Simulation summary

compound	space group	case	method	WF [eV]
orthorhombic DyPtAu(0 0 1) surface	Pnma	-	r2SCAN	4.51
orthorhombic Sc2Ni2Cd3(0 1 0) surface	Cmmm	NM calculation	r2SCAN	3.84
cubic Sr3Ta4O12(1 0 0) surface	Im-3	outermost layer Sr3O4, subsurface 2 O	r2SCAN	1.22
HfFe6Ga6	Immm	(011) surface, ending in 2 Ga over Fe	r2SCAN	4.59
orthorhombic Co3B(1 0 0) surface	Pnma	film thickness 10.2 Å	r2SCAN+rVV10	4.56
CrIn4	Im-3m	(310) surface	r2SCAN	3.88
La2Ni3Ru	R-3m	(01-12) surface, ending in 2 Ni over La	r2SCAN	3.52
tetragonal LaFeRhGe2(1 0 3) surface	I-4m2	outermost layer Fe, subsurface Ge	r2SCAN	3.84
monoclinic Cu2SnS3(0 1 0) surface	Cc	outermost layer CuSnS2, subsurface CuSnS2	r2SCAN	5.23
tetragonal TlCu6S4(1 0 3) surface	I4/mmm	outermost layer half a layer of Tl, subsurface Cu	r2SCAN	4.73
orthorhombic Sr2CaGa2Ge2(0 1 0) surface	Immm	film thickness 4.6 Å	HSE06	2.69
Zr4GaC3	P63/mmc	(0001) surface, ending in Zr over C	r2SCAN	4.57
cubic Mg3Pt3Ge4(3 2 1) surface	Im-3m	-	r2SCAN	4.13
tetragonal GdMn4Al8(1 0 0) surface	I4/mmm	outermost layer Al, subsurface Al and 4 Mn	r2SCAN	4.37
tetragonal BaAl2Si2(1 0 3) surface	I4/mmm	-	r2SCAN	3.75
tetragonal Sc3AuO(1 0 1) surface	I4/mcm	-	r2SCAN	4.06